HSE06+D3 run on Na2Ti2As2O (I4/mmm) finished: unit cell volume (14 atoms) = 235.5 Å³
PBE run on Tl2SbF5 (Cmcm) finished: unit cell volume = 693.1 Å³, number of formula units Z = 4, volume per atom = 21.66 Å³
PBEsol run on RuPb2GeO6 (I4/m) finished: volume of the conventional unit cell = 236.6 Å³, number of atoms in the cell = 20
MACE-MPA-0 (machine-learned potential) run on InNbC2 (P63mc) finished: unit cell volume = 126.6 Å³, number of atoms in the cell = 8, volume per atom = 15.83 Å³
r2SCAN run on Ba4O3(OH)2 (P-3m1) finished: unit cell volume = 202.6 Å³, number of formula units Z = 1
r2SCAN+rVV10 run on NbNiTe5 (niobium nickel telluride) (Cmcm) finished: volume of the conventional unit cell = 744.8 Å³, number of atoms in the cell = 28
r2SCAN run on TlTeF5 (Pbcm) finished: conventional cell volume = 527.8 Å³, number of atoms in the cell = 28
r2SCAN+rVV10 run on wurtzite-derived cadmium germanium nitride finished: cell volume = 208.2 Å³, number of formula units Z = 4
PBEsol run on InCd2LiTe3Se (Cm) finished: unit cell volume = 504.8 Å³, number of atoms in the cell = 16, volume per atom = 31.55 Å³
r2SCAN run on LiCAF (LiCAF) finished: cell volume = 207.9 Å³, number of formula units Z = 2, volume per atom = 11.55 Å³
r2SCAN+SOC run on Cs2SnH6 (cesium tin hydride) (P-3m1) finished: cell volume V = 164.3 Å³, number of formula units Z = 1, volume per atom = 18.26 Å³
r2SCAN run on TiNbRu2 intermetallic (P4/mmm) finished: unit cell volume = 60.44 Å³, number of atoms in the cell = 4
r2SCAN run on GdTiGe (gadolinium titanium germanide) (P4/nmm) finished: conventional cell volume (Z = 2) = 128.8 Å³
PBEsol run on Y4S3O3 (Pnc2) finished: unit cell volume (20 atoms) = 406.1 Å³
HSE03 run on Fe2NiB2 (iron nickel boride) (P2/m) finished: cell volume = 45.73 Å³, number of atoms in the cell = 5, volume per atom = 9.146 Å³
SG4 run on La2AgAuGa4 intermetallic (Amm2) finished: unit-cell volume = 325.7 Å³, number of formula units Z = 2, volume per atom = 20.36 Å³